Task: estimate the r2SCAN result for monoclinic CaMg5Pd6 (space group P2/m, #10).
Answer: real part of the dielectric function at 633 nm -8.8 and ε_2 at 633 nm 10

Q: What does r2SCAN give for monoclinic Ti4Nb2In3 (space group C2/m, #12)?
A: The Drude plasma energy ħΩ_p is 1.89 eV, the √⟨v_F²⟩ is 1.95 ×10⁵ m/s, the electrical resistivity times electron MFP is 29.3 ×10⁻¹⁶ Ω m², the ω_p,min is 1.46 eV, the largest principal plasma frequency is 2.38 eV and the resistivity scaling figure of merit ρλ for the best axis is 19.7 ×10⁻¹⁶ Ω m².

Task: estimate the r2SCAN+D3(BJ) result for trigonal HfSnTe4 (space group P3m1, #156).
Answer: softest optical mode frequency at q = 0 (negative if unstable) 15.76 1/cm

Q: What does r2SCAN+rVV10 give for monoclinic CsRbWS4 (space group P21/m, #11)?
A: The shortest W–S distance is 2.19 Å, the shortest Rb–S distance is 3.30 Å and the shortest Cs–S distance is 3.58 Å.

Task: estimate the LDA result for tetragonal Fe2B (space group I4/mcm, #140).
Answer: formation energy -0.32 eV/atom
In experiments on it, the formation enthalpy is -71 kJ/mol, or -0.245 eV/atom.

Q: What does r2SCAN give for triclinic Ba4Si2Te5Se3 (space group P1, #1) (remark: signs depend on the cell's orientation)?
A: The nonlinear optical coefficient d12 is 2.42 pm/V, the nonlinear optical coefficient d14 is -1.18 pm/V, the nonlinear optical coefficient d32 is 1.08 pm/V and the nonlinear optical coefficient d31 is -0.24 pm/V.

Q: What does r2SCAN give for Ba2NiCuP2 (space group P-6m2)?
A: The electric field gradient V_zz at Ba is -13.6 ×10²¹ V/m², the asymmetry parameter of the electric field gradient at Ba is 0.00, the modulus of the barium nuclear quadrupole coupling e²Qq/h is 77.4 MHz, the highest ν_NQR(Ba) is 38.7 MHz, the electric field gradient V_zz at Ni is 1.72 ×10²¹ V/m² and the asymmetry parameter of the electric field gradient at Ni is 0.00.

Task: estimate the r2SCAN+rVV10 result for monoclinic Rb2Sn2(NH3) (space group P21/c, #14).
Answer: energy above the ground-state hull 0.0 meV/atom, crystal binding energy relative to isolated atoms 2.94 eV/atom, density ρ 3.66 g/cc and DFT+SOC formation energy -0.387 eV/atom

Task: estimate the r2SCAN+SOC result for tetragonal Mo4Cr (space group I4/m, #87).
Answer: magnetocrystalline anisotropy coefficient -0.31 MJ/m³ and E_MCA -0.15 meV per magnetic atom

Q: What does r2SCAN give for tetragonal La5Co2Sn (space group I4/mcm, #140)?
A: The DOS at the Fermi level is 0.64 per eV per atom.

Task: estimate the r2SCAN result for monoclinic Ca2LaTaO6 (space group Pc, #7).
Answer: electron polaron coupling constant α 3.93, electron polaron binding energy E_p 269 meV, polaron-renormalized electron effective mass 4.1 m_e, Fröhlich α (holes) 6.42 and effective longitudinal optical phonon frequency 65 meV

Q: What does r2SCAN give for tetragonal Sc2Mg8Ag (space group P4/mmm, #123)?
A: The DOS at the Fermi level is 0.53 per eV per atom.

Task: estimate the r2SCAN result for tetragonal ZrFe2P2 (space group I4/mmm, #139).
Answer: DOS at the Fermi level 0.36 per eV per atom

Task: estimate the r2SCAN+rVV10 result for a (10-11)-oriented trigonal Hg5TeSe4 surface (space group P3m1, #156) (Te termination above Hg, Te and Hg and, on the other side, Se termination above Hg, Se and Hg).
Answer: average surface energy 0.31 J m⁻² and average tensile surface stress (τ_11 + τ_22)/2 0.1 N/m

Task: estimate the r2SCAN result for NiPt3 (space group P63/mmc).
Answer: DOS at the Fermi level (SOC included) 1.15 per eV per atom and SOC-corrected cohesive energy 5.01 eV/atom

Task: estimate the r2SCAN result for Sc5Al2Sb (space group I4/mcm).
Answer: shortest Sc–Al distance 2.84 Å and shortest Sc–Sb distance 2.98 Å

Task: estimate the LDA result for trigonal Pt5SSe8Te (space group P3m1, #156) (biaxial ε_∥ = +2%, (0001) plane).
Answer: average DOS within approximately ±0.4 eV of the Fermi level 0.329 states/eV per atom

Q: What does r2SCAN give for orthorhombic Ag4AuZn8 (space group Pmm2, #25)?
A: The ħω_p (intraband, unscreened) is 6.57 eV, the lowest principal unscreened plasma frequency is 5.52 eV, the first (lowest) plasmon energy is 10.22 eV, the quasi-static Q_LSPR (−ε_1/ε_2) at 633 nm is 0.70, the solar absorptance of an opaque sample is 22 % and the luminous transmittance T_lum for a 10 nm thin film is 16 %.

Q: What does PET-OMat-S (machine-learned potential) give for cubic SrCaSn (space group F-43m, #216)?
A: The softest optical mode frequency at q = 0 (negative if unstable) is 116.8 1/cm.

Task: estimate the r2SCAN with HSE06 band edges result for V_La in monoclinic La(CN2)Cl (space group P21/m, #11).
Answer: number of unpaired spins in charge state +1 0.00, number of unpaired spins in charge state -1 0.00, number of unpaired spins in charge state -2 1 and number of unpaired spins in charge state -3 0.00

Q: What does r2SCAN+rVV10 give for SrS (100)/hexagonal CdSe (10-10)?
A: The work of separation per unit area is 0.459 J m⁻², the shortest film–substrate distance is 2.64 Å and the interfacial dipole shift is -1.86 eV.

Task: estimate the r2SCAN+U result for monoclinic Ni2PdF8 (space group C2/m, #12).
Answer: one-dimensional r.m.s. amplitude of vibration of nickel atoms at 0 K 0.041 Å, one-dimensional r.m.s. amplitude of vibration of palladium atoms at 0 K 0.033 Å and one-dimensional r.m.s. amplitude of vibration of fluorine atoms at 0 K 0.062 Å

Q: What does r2SCAN give for VWMoMn (space group F-43m)?
A: The shear modulus G is 111 GPa, the elastic modulus is 275 GPa, the Poisson ratio is 0.24, the density ρ is 11.1 g/cc, the incompressibility K is 173 GPa and the universal anisotropy index (5G_V/G_R + K_V/K_R − 6) is 0.13.

Q: What does r2SCAN with HSE06 band edges give for Mo_Y in triclinic Y2MoO3(SeO3)3 (space group P-1, #2) (site multiplicity 2, Wyckoff letter i, coordinates 0.2, 0.18, 0.17)?
A: The charge-state transition level (3+/2+) referenced to the VBM is 1.13 eV, the charge-state transition level (3+/2+) under the CBM is 3.06 eV, the charge-state transition level (2+/+) referenced to the VBM is 1.44 eV, the charge-state transition level (2+/+) under the CBM is 2.74 eV, the charge-state transition level (+/0) referenced to the VBM is 2.87 eV and the charge-state transition level (+/0) under the CBM is 1.31 eV.

Task: estimate the DD-RSH-CAM with spin-orbit coupling result for α-Zn2V2O7 (space group C2/c).
Answer: calculated VBM–CBM gap 5.81 eV

Task: estimate the r2SCAN result for Fe2Ni8In (space group C2/m).
Answer: electric field gradient V_zz at Fe -0.41 ×10²¹ V/m², asymmetry parameter of the electric field gradient at Fe 0.11, electric field gradient V_zz at In -2.28 ×10²¹ V/m², asymmetry parameter of the electric field gradient at In 0.86, modulus of the indium nuclear quadrupole coupling e²Qq/h 42.6 MHz and highest ν_NQR(In) 6.65 MHz

Q: What does PBEsol give for monoclinic Ga3AlNAs3 (space group Pm, #6) ((001) in-plane biaxial strain of +1%, no out-of-plane cell relaxation)?
A: The softest optical mode frequency at q = 0 (negative if unstable) is 48.10 1/cm.

Task: estimate the r2SCAN result for tetragonal SrRhZnGe2 (space group I-4m2, #119).
Answer: Sr 4d projected DOS at the Fermi level (states/eV per Sr atom) 0.43, Rh 4d projected DOS at the Fermi level (states/eV per Rh atom) 0.93, Zn 3d projected DOS at the Fermi level (states/eV per Zn atom) 0.023, Ge 4s projected DOS at the Fermi level (states/eV per Ge atom) 0.050 and Ge 4p projected DOS at the Fermi level (states/eV per Ge atom) 0.44

Task: estimate the r2SCAN+U result for triclinic Na2CeCrF8 (space group P-1, #2) (remark: has imaginary modes; without LO-TO splitting).
Answer: maximum zone-center phonon frequency (no LO-TO splitting) 551 1/cm

Task: estimate the BEEF-vdW result for a (10-11)-oriented rhombohedral MnPt2Al4 surface (space group R-3m, #166) (10.8 Å thick) (remark: doubtful: it includes the strain energy of another functional's geometry).
Answer: surface formation energy 1.72 J m⁻²

Task: estimate the PBEsol result for tetragonal Ni5PbSi (space group P4/mmm, #123).
Answer: formation energy -0.16 eV/atom

Q: What does r2SCAN+rVV10 with HSE06 band edges give for the Cu3Sn (001)/CdGeAs2 (110) contact (remark: this method failed a lab check: a barrier's change between two metals on one substrate)?
A: The E_c − E_F at the interface is -0.0132 eV and the E_F − E_v at the interface is 0.467 eV.